First-principles data

C15 Al2Y by r2SCAN+rVV10 -> cohesive energy E_coh 4.53 eV atom⁻¹